Calculated properties

Formula, Symmetry, Case, Theory, Remark, Magnetic moment [μB/atom]
Ir₄Sr₁₁O₂₄, I4₁/a, -, DFT (r2SCAN), -, 0.11
ReNb₂ZrS₈, P3m1, "biaxial ε_∥ = +1.6%, (0001) plane", rVV10, doubtful, 0.09